First-principles data

Task: estimate the HSE06 result for zircon-type YVO4.
Answer: high-frequency dielectric constant ε_∞ 3.77, index of refraction (n) 1.94, optical birefringence 0.177, below-gap reflectance 0.102 and clamped-ion polarisability 9.14 Å³ per formula unit
Experiment gives it a refractive index of 1.98 (zircon type, at 589 nm, synthetic) and a size of the birefringence of 0.2225 (single crystal, at 633 nm, 298 K).

Task: estimate the HSE06 result for AgCu2PS4 (space group I-42m, #121).
Answer: high-frequency dielectric constant ε_∞ 6.77, index of refraction (n) 2.60, optical birefringence 0.016, below-gap reflectance 0.198 and clamped-ion polarisability 23.1 Å³ per formula unit

Task: estimate the r²SCAN and r²SCAN+rVV10 result for Cu4ZrTe4 (space group I-42m).
Answer: high-frequency dielectric constant ε_∞ 10.4, ε_ion 0.59, index of refraction (n) 3.22, optical birefringence 0.047, below-gap reflectance 0.276 and clamped-ion polarisability 39.7 Å³ per formula unit

Q: What does HSE06 give for scheelite-type ZrGeO4?
A: The high-frequency dielectric constant ε_∞ is 4.28, the index of refraction (n) is 2.07, the optical birefringence is 0.053, the below-gap reflectance is 0.121 and the clamped-ion polarisability is 7.84 Å³ per formula unit.

Task: estimate the r²SCAN+U and HSE06 result for tantalum vanadium oxide (TaVO4) (space group P2_1/c, #14).
Answer: high-frequency dielectric constant ε_∞ 5.10, ε_ion 56.7, index of refraction (n) 2.26, optical birefringence 0.098, below-gap reflectance 0.149 and clamped-ion polarisability 9.21 Å³ per formula unit

Q: What does r2SCAN give for BaSb2O6 (space group P-31m, #162)?
A: The high-frequency dielectric constant ε_∞ is 3.24, the ε_ion is 6.08, the index of refraction (n) is 1.80, the optical birefringence is 0.132, the below-gap reflectance is 0.081 and the clamped-ion polarisability is 14.5 Å³ per formula unit.

Q: What does HSE06 give for GePo3O8 (space group Ia-3)?
A: The high-frequency dielectric constant ε_∞ is 5.19, the lowest zone-centre optical mode frequency is 64 cm-1 and the maximum phonon frequency ω_max at Γ (with NAC) is 773 cm-1.

Q: What does r²SCAN and HSE06 give for rubidium gadolinium oxide (RbGdO2) (space group R-3m, #166)?
A: The high-frequency dielectric constant ε_∞ is 3.41, the ε_ion is 12.8, the index of refraction (n) is 1.85, the optical birefringence is 0.112, the below-gap reflectance is 0.088 and the clamped-ion polarisability is 7.53 Å³ per formula unit.

Task: estimate the HSE06 result for K3As4OBr2Cl4F7 (space group P1, #1).
Answer: high-frequency dielectric constant ε_∞ 2.41, lowest zone-centre optical mode frequency 22 cm-1 and maximum phonon frequency ω_max at Γ (with NAC) 801 cm-1

Q: What does HSE06 give for cadmium beryllium selenide (CdBeSe2) (space group Pmc2_1, #26)?
A: The high-frequency dielectric constant ε_∞ is 5.91, the index of refraction (n) is 2.43, the optical birefringence is 0.072, the below-gap reflectance is 0.174 and the clamped-ion polarisability is 13.3 Å³ per formula unit.

Task: estimate the HSE06 result for Al2SbP (space group P-4m2, #115).
Answer: high-frequency dielectric constant ε_∞ 8.72, index of refraction (n) 2.95, optical birefringence 0.042, below-gap reflectance 0.244 and clamped-ion polarisability 16.8 Å³ per formula unit

Task: estimate the HSE06 result for Ag4SiS4 (space group C2, #5).
Answer: high-frequency dielectric constant ε_∞ 6.62, index of refraction (n) 2.57, optical birefringence 0.265, below-gap reflectance 0.194 and clamped-ion polarisability 28.9 Å³ per formula unit

Task: estimate the r2SCAN result for PdB2O4 (space group I-42d).
Answer: high-frequency dielectric constant ε_∞ 4.16, ε_ion 2.24, index of refraction (n) 2.04, optical birefringence 0.062, below-gap reflectance 0.117 and clamped-ion polarisability 7.96 Å³ per formula unit

Q: What does HSE06 give for Cu2OCl2 (space group Fddd, #70)?
A: The high-frequency dielectric constant ε_∞ is 3.91, the index of refraction (n) is 1.98, the optical birefringence is 0.086, the below-gap reflectance is 0.108 and the clamped-ion polarisability is 10.4 Å³ per formula unit.

Task: estimate the HSE06 result for β-Tm2Si2O7.
Answer: high-frequency dielectric constant ε_∞ 2.95, index of refraction (n) 1.72, optical birefringence 0.053, below-gap reflectance 0.070 and clamped-ion polarisability 13.0 Å³ per formula unit

Task: estimate the HSE06 result for barium copper oxide (BaCu2O3) (space group Cmmm, #65).
Answer: high-frequency dielectric constant ε_∞ 4.56, index of refraction (n) 2.13, optical birefringence 0.577, below-gap reflectance 0.131 and clamped-ion polarisability 11.6 Å³ per formula unit

Q: What does r2SCAN give for LaTiSbO6 (space group P312)?
A: The high-frequency dielectric constant ε_∞ is 4.24, the ε_ion is 17.3, the index of refraction (n) is 2.06, the optical birefringence is 0.164, the below-gap reflectance is 0.120 and the clamped-ion polarisability is 15.2 Å³ per formula unit.

Task: estimate the HSE06 result for Te2SO7 (space group Pmn2_1, #31).
Answer: high-frequency dielectric constant ε_∞ 3.89, index of refraction (n) 1.97, optical birefringence 0.077, below-gap reflectance 0.107 and clamped-ion polarisability 16.0 Å³ per formula unit

Task: estimate the r²SCAN and r²SCAN+rVV10 result for K5CuAs2 (space group P63/mmc) (remark: has imaginary modes).
Answer: high-frequency dielectric constant ε_∞ 5.46, ε_ion 6.24, index of refraction (n) 2.34, optical birefringence 0.443, below-gap reflectance 0.160 and clamped-ion polarisability 37.2 Å³ per formula unit

Task: estimate the HSE06 result for AgSc(SeO4)2 (space group C2/m, #12).
Answer: high-frequency dielectric constant ε_∞ 3.00, index of refraction (n) 1.73, optical birefringence 0.043, below-gap reflectance 0.072 and clamped-ion polarisability 16.8 Å³ per formula unit

Q: What does r²SCANh give for Hf2(CN2)F6 (space group Cmmm, #65)?
A: The high-frequency dielectric constant ε_∞ is 2.46, the lowest zone-centre optical mode frequency is 29 cm-1 and the maximum phonon frequency ω_max at Γ (with NAC) is 2357 cm-1.

Task: estimate the HSE06 result for strontium phosphide (Sr3P4) (space group Fdd2, #43).
Answer: high-frequency dielectric constant ε_∞ 7.81, index of refraction (n) 2.80, optical birefringence 0.358, below-gap reflectance 0.224 and clamped-ion polarisability 29.9 Å³ per formula unit

Task: estimate the revPBE result for 1T-ZrS2 (remark: it relaxed far from the starting structure).
Answer: high-frequency dielectric constant ε_∞ 5.84
As measured, it has an electronic permittivity of 9.23 (in the basal plane, infrared reflectivity).

Task: estimate the HSE06 result for double perovskite Ca2ScOsO6.
Answer: high-frequency dielectric constant ε_∞ 4.77, index of refraction (n) 2.18, optical birefringence 0.034, below-gap reflectance 0.138 and clamped-ion polarisability 15.8 Å³ per formula unit

Q: What does HSE06 give for CuCd(AsO4)(OH) (space group Pnma, #62)?
A: The high-frequency dielectric constant ε_∞ is 3.53, the index of refraction (n) is 1.88, the optical birefringence is 0.020, the below-gap reflectance is 0.093 and the clamped-ion polarisability is 10.8 Å³ per formula unit.

Task: estimate the r2SCAN result for SrBi6O4(PO4)4 (space group P-1).
Answer: high-frequency dielectric constant ε_∞ 4.16, ε_ion 29.7, index of refraction (n) 2.04, optical birefringence 0.060, below-gap reflectance 0.117 and clamped-ion polarisability 52.1 Å³ per formula unit

Q: What does r2SCAN give for skutterudite IrP3 (space group Im-3, #204)?
A: The high-frequency dielectric constant ε_∞ is 12.8, the ε_ion is 3.09, the index of refraction (n) is 3.58, the optical birefringence is 0.000, the below-gap reflectance is 0.317 and the clamped-ion polarisability is 12.4 Å³ per formula unit.

Task: estimate the HSE06 result for barium platinum oxide (Ba2Pt3O8) (space group C2/m, #12).
Answer: high-frequency dielectric constant ε_∞ 4.77, index of refraction (n) 2.18, optical birefringence 0.405, below-gap reflectance 0.138 and clamped-ion polarisability 26.5 Å³ per formula unit

Task: estimate the r2SCAN result for KTe3O6F (space group R-3, #148).
Answer: high-frequency dielectric constant ε_∞ 3.83, ε_ion 15.9, index of refraction (n) 1.96, optical birefringence 0.317, below-gap reflectance 0.105 and clamped-ion polarisability 21.1 Å³ per formula unit

Task: estimate the HSE06 result for thulium silver selenide (TmAgSe2) (space group P2_12_12_1, #19).
Answer: high-frequency dielectric constant ε_∞ 7.21, index of refraction (n) 2.68, optical birefringence 0.113, below-gap reflectance 0.209 and clamped-ion polarisability 15.5 Å³ per formula unit

Task: estimate the r²SCAN and r²SCAN+rVV10 result for ScAsS3 (space group Pnma, #62).
Answer: high-frequency dielectric constant ε_∞ 7.58, ε_ion 8.49, index of refraction (n) 2.75, optical birefringence 0.441, below-gap reflectance 0.218 and clamped-ion polarisability 18.2 Å³ per formula unit

Task: estimate the HSE06 result for barium lanthanum oxide (Ba2La2O5) (space group Pnma, #62).
Answer: high-frequency dielectric constant ε_∞ 3.59, index of refraction (n) 1.90, optical birefringence 0.010, below-gap reflectance 0.096 and clamped-ion polarisability 20.6 Å³ per formula unit